Computed values

monoclinic F7PaRb2 (space group C2/c) by DFT-r2SCAN -> Pa–F nearest-neighbor distance 2.16 Å, Rb–F nearest-neighbor distance 2.80 Å
monoclinic STe2Y6 (space group C2/m) by r2SCAN+rVV10 -> Y–S nearest-neighbor distance 2.69 Å, Y–Te nearest-neighbor distance 3.12 Å